* Sr3MnSi2O8 [P-3m1], (11-20) surface, ending in 2 O over Sr3MnSi2O4: r2SCAN+U bulk CBM minus lowest unoccupied surface-state energy 0.98 eV, average surface stress (f<sub>xx</sub> + f<sub>yy</sub>)/2 (positive in tension) 1.0 N/m